{"formula": "monoclinic Na2Ti3F8", "sg": "C2/m", "xc": "r2SCAN+U", "unit cell volume (Z = 2) [Å³]": 372.6}
{"formula": "orthorhombic Sr3Rh2Zn9", "sg": "Immm", "xc": "DFT-r2SCAN", "unit cell volume (28 atoms) [Å³]": 551.0}